{"compound": "corundum (Al2O3)", "system": "Si-C pair (Si(Al)–C(Al))", "method": "HSE06", "binding energy Eb (p-type limit, EF = Ev, positive = bound) [eV]": -0.38, "binding energy Eb (EF = Ev + Eg/2, positive = bound) [eV]": 0.40, "binding energy Eb (neutral pair from neutral constituents, positive = bound) [eV]": 3.69}
{"compound": "(11-20)-oriented trigonal HgCdMg2Te4 surface", "space_group": "P3m1, trigonal", "system": "6.9 Å film", "method": "SOGGA", "remark": "doubtful: it includes the strain energy of another functional's geometry", "surface formation energy [J m⁻²]": 0.28}
{"compound": "monoclinic FeNi2Te2", "space_group": "P21/m, monoclinic", "method": "r²SCAN", "magnetisation μ0M [T]": 0.38, "spin polarization P at the Fermi energy [%]": -3}
{"compound": "rhombohedral Pa3CeCa4N8", "space_group": "R-3m, rhombohedral", "method": "r²SCAN", "density of states at the Fermi level with spin-orbit coupling [per eV per atom]": 0.33}
{"compound": "Fm-3m ScSb(100) on P63/mmc BN(0001)", "method": "r2SCAN+rVV10", "remark": "this method failed a lab check: work of separation", "W_sep [J m⁻²]": 0.31}
{"compound": "monoclinic TmTb2Cs3S6", "space_group": "C2/m, monoclinic", "method": "r2SCAN+rVV10", "remark": "4f levels left out", "ΔE_hull [meV per atom]": 4, "ρ_calc [g/cc]": 5.25}
{"compound": "monoclinic SnCdSbP", "space_group": "Cc, monoclinic", "method": "r²SCAN", "κL along the highest-κ direction at room temperature (r2SCAN, BTE) [W/(m·K)]": 7.06}
{"compound": "tetragonal TcBa2O4", "space_group": "I4/mmm, tetragonal", "method": "r²SCAN", "average net Bader charge per Ba atom [e]": 1.54, "average net Bader charge per Tc atom [e]": 2.05, "average net Bader charge per O atom [e]": -1.28}
{"compound": "tetragonal Sn2Rh4Sr", "space_group": "P42/mnm, tetragonal", "method": "r²SCAN", "free-carrier plasma energy without interband screening [eV]": 3.33, "smallest principal Drude plasma energy ħω_p [eV]": 2.95, "energy of the lowest plasmon mode [eV]": 13.02, "Q_LSP (−ε′/ε″) at 633 nm": 0.05, "solar absorptance of an opaque sample [%]": 40, "visible light transmittance of a 10 nm film [%]": 19}
{"compound": "orthorhombic AlGaAs2", "space_group": "Pmc21, orthorhombic", "system": "face: (0 1 0)", "method": "a search for surface states (r2SCAN)", "computed total extent of surface states into the band gap [eV]": 0.08, "computed in-gap extent of occupied surface states above the bulk VBM [eV]": 0.00, "computed in-gap extent of unoccupied surface states below the bulk CBM [eV]": 0.08}
{"compound": "trigonal Zn3CdSe2Te2", "space_group": "P3m1, trigonal", "method": "r²SCAN", "minimum optical phonon frequency ω_min at the Γ point (imaginary modes negative) [1/cm]": 28.42, "directionally averaged lattice thermal conductivity κL at room temperature [W/(m·K)]": 4.610, "κL (⊥ c, 300 K) [W/(m·K)]": 5.130, "κL,c(300 K) [W/(m·K)]": 3.569, "isotopically pure lattice thermal conductivity κ_pure at room temperature, averaged over x, y and z [W/(m·K)]": 4.737}
{"compound": "tetragonal In3Sc2", "space_group": "P4/m, tetragonal", "method": "r²SCAN", "plasma frequency ωp [eV]": 3.22, "rms Fermi velocity ⟨v_F²⟩^(1/2) [×10⁵ m/s]": 3.69, "product of resistivity and mean free path [×10⁻¹⁶ Ω m²]": 19.7, "ωp,min [eV]": 3.10, "plasma frequency along the direction where it is highest [eV]": 3.44, "product of bulk resistivity and mean free path (ρ0λ) along the optimal axis [×10⁻¹⁶ Ω m²]": 15.9}
{"compound": "triclinic BiLaCaBaO6", "space_group": "P-1, triclinic", "method": "r²SCAN", "Ca quadrupolar coupling constant CQ (absolute value) [MHz]": 4.42, "position of the highest-frequency peak in the calcium NQR spectrum [MHz]": 0.946}
{"compound": "tetragonal Bi3La4Ca2N2", "space_group": "I4/mmm, tetragonal", "method": "r2SCAN+rVV10", "hyperbolic bandwidth [eV]": 0.08, "avg. Im ε_inter for λ from 800 to 2500 nm": 3.2}
{"compound": "(0001)-oriented rhombohedral Sr3GeN3 surface", "space_group": "R-3, rhombohedral", "system": "top layer 3 Sr, then Ge", "method": "r²SCAN", "vacuum work function [eV]": 2.26}
{"compound": "trigonal AlGa2N3", "space_group": "P3m1, trigonal", "system": "at 20 GPa", "method": "r²SCAN", "minimum optical phonon frequency ω_min at the Γ point (imaginary modes negative) [1/cm]": 121.1, "directionally averaged lattice thermal conductivity κL at room temperature [W/(m·K)]": 202.0, "κL (⊥ c, 300 K) [W/(m·K)]": 224.0, "κL,c(300 K) [W/(m·K)]": 157.8, "isotopically pure lattice thermal conductivity κ_pure at room temperature, averaged over x, y and z [W/(m·K)]": 231.6}